## Cr1 H1 O3 Sr2 (#71)
SevenNet-l3i5 (machine-learned potential) results
remark: not the ground state
conventional cell volume: 185.4 Å³
number of formula units Z: 2
volume per atom: 13.24 Å³

## Ge2 Se3 Te1 Y6 (#5)
r2SCAN meta-GGA results
unit cell volume: 612.6 Å³
number of formula units Z: 2